DFT results

r2SCAN+rVV10 with HSE06 band edges gives Sb2O3(100) with a Cu(111) overlayer an electron injection barrier of 1.20 eV.
r2SCAN with spin–orbit coupling gives p-type transport in rhombohedral thallium hexafluoroarsenate [R-3, no. 148] a S (900 K, doping 1e+18 cm⁻³) of 845 uV/K, a S (900 K, doping 1e+19 cm⁻³) of 647 uV/K, a S (900 K, doping 1e+20 cm⁻³) of 448 uV/K and a S (900 K, doping 1e+21 cm⁻³) of 248 uV/K.
HSE06 with spin–orbit coupling gives p-type transport in tetragonal Mg2HgCdS4 [I-42m, no. 121] a S (300 K, doping 1e+18 cm⁻³) of 580 uV/K, a S (300 K, doping 1e+19 cm⁻³) of 384 uV/K, a S (300 K, doping 1e+20 cm⁻³) of 203 uV/K and a S (300 K, doping 1e+21 cm⁻³) of 83 uV/K.
PBEsol+DMFT gives tetragonal CoAg6Al [P4/mmm, no. 123] a max. long-lived d moment (PM state) of 1.771 μ_B and a highest instantaneous on-site magnetic moment of the d electrons of 1.902 μ_B.
HSE06 with spin–orbit coupling predicts that conduction electrons in tetragonal beryllium selenide [P42/mnm, no. 136] has a maximum S²σ/τ at 300 K of 5.5 ×10¹⁰ W/(m K² s), a maximum S²σ/τ at 600 K of 20 ×10¹⁰ W/(m K² s) and a maximum S²σ/τ at 900 K of 44 ×10¹⁰ W/(m K² s).
HSE06+D3(BJ) gives ZrP2O6F2 [P-3m1] (+3% biaxial strain in the (0001) plane) a min. optical phonon freq. at Γ (imag. as negative) of 73.38 cm⁻¹.
TASK predicts that rhombohedral HgZn3S3Te [R3m, no. 160] has a computed band gap of 0.22 eV.
r2SCAN meta-GGA predicts that hexagonal titanium monosulfide [P-6m2, no. 187] has an rms atomic displacement of titanium per Cartesian direction at 0 K of 0.038 Å and an rms atomic displacement of sulfur per Cartesian direction at 0 K of 0.043 Å.
HSE06 hybrid DFT gives a (010)-oriented orthorhombic strontium metasilicate surface [P212121, no. 19] (O termination above O, from the bulk band edges) a surface ionization potential of 8.86 eV.
r2SCAN+rVV10 gives monoclinic Cs3KBi2O5 [Cm, no. 8] a formation energy relative to the convex hull of 50 meV/atom, an energy of cohesion of 3.55 eV/atom, a D_calc of 5.42 g/cm3 and a formation energy with SOC of -1.442 eV/atom.
DFT (PBEsol) predicts that hexagonal Sn4C2TeSe [P-6m2, no. 187] has a second-order elastic constant C33 of 120.9 GPa, a second-order elastic constant C44 of 43.90 GPa, a VRH Poisson's ratio of 0.333, a v_L (polycrystal) of 4.104 km s⁻¹, a transverse elastic wave velocity in the polycrystal of 2.054 km s⁻¹ and an elastic Debye temperature θ_D of 253.5 K.
r2SCAN+rVV10 predicts that the (110) surface of Rb2SnTe5 [I4/mcm] (ending in half a plane of Rb over Te) has an energy of occupied surface states above the valence band maximum of 0.10 eV and a mean in-plane tensile surface stress of 0.0 N/m.